With r2SCAN, for the best-conducting or the mean polarisation, we obtain for Mg5Ga3 (I4/mcm) an energy of the lowest plasmon for the best-conducting or the mean polarisation of 13.03 eV.
With r2SCAN, for the best-conducting or the mean polarisation, we obtain for Fe8Ga (I4/mmm) (remark: above a zero of ε1 at 3.21 eV that is too damped to count) an energy of the lowest plasmon for the best-conducting or the mean polarisation of 16.19 eV.
Calculations on Y5N3F4 (I4/mmm) with r2SCAN+D4, for the best-conducting or the mean polarisation yield an energy of the lowest plasmon for the best-conducting or the mean polarisation of 2.19 eV.
Calculations on Cu1 Nb1 Ti1 (P4/nmm) with r2SCAN, for the best-conducting or the mean polarisation yield an energy of the lowest plasmon for the best-conducting or the mean polarisation of 12.20 eV.
With PBEsol, for the best-conducting or the mean polarisation, we obtain for Hf6 N15 Sc8 Zn1 (C2/m) (wavelength: 633, thickness: 10) an energy of the lowest plasmon for the best-conducting or the mean polarisation of 1.90 eV.
Calculations on Nd3 Sr1 Te4 (R-3m) with r2SCAN, for the best-conducting or the mean polarisation yield an energy of the lowest plasmon for the best-conducting or the mean polarisation of 1.91 eV.
With r2SCAN, for the best-conducting or the mean polarisation, we obtain for Ge6 Ni6 Tm1 (Immm) (remark: above a zero of ε1 at 1.73 eV that is too damped to count) an energy of the lowest plasmon for the best-conducting or the mean polarisation of 18.29 eV.